Calculated properties

[PET-MAD-S 1.6 (machine-learned potential)] ZrTiGeSi3 (C2): cell volume V = 189.5 Å³, number of formula units Z = 2
[MACE-MPA-0 (machine-learned potential)] cobalt iron boride (CoFe3B2) (Fmm2): cell volume V = 213.8 Å³, number of formula units Z = 4, volume per atom = 8.908 Å³
[HSE] iridium niobium germanide (Ir2NbGe2) (I4/mmm): conventional cell volume = 159.7 Å³, number of formula units Z = 2
[WC] Y2AlInN4 (Pmm2): unit cell volume = 99.79 Å³, number of formula units Z = 1
[rev-vdW-DF2] Mo-Rh compound Mo3Rh5 (Amm2): unit cell volume (Z = 2) = 230.6 Å³
[r²SCAN] Zr-Mn-Fe compound ZrMnFe (Pm): unit cell volume (12 atoms) = 186.5 Å³, volume per atom = 15.54 Å³
[rMS-RPBEl] Pb7S5Se2 (R-3m): conventional cell volume (hexagonal axes) = 1168 Å³, number of atoms in the cell = 42, volume per atom = 27.82 Å³
[HSE] NbON (P21/c): unit cell volume (Z = 4) = 154.7 Å³
[r²SCAN] calcium palladium germanide (Ca2Pd6Ge) (R-3m): unit cell volume (hexagonal axes, Z = 3) = 484.6 Å³, volume per atom = 17.95 Å³
[GGA-PBEsol] strontium barium lead sulfide (SrBaPb2S6) (I-42m): conventional cell volume = 558.6 Å³, number of atoms in the cell = 20
[r²SCAN] Ca4Al6WO16 (I-43m): unit cell volume (Z = 2) = 819.7 Å³
[MACE-MPA-0 (machine-learned potential)] lanthanum scandium nitride (La3ScN) (Pm-3m): unit cell volume (Z = 1) = 137.8 Å³, volume per atom = 27.55 Å³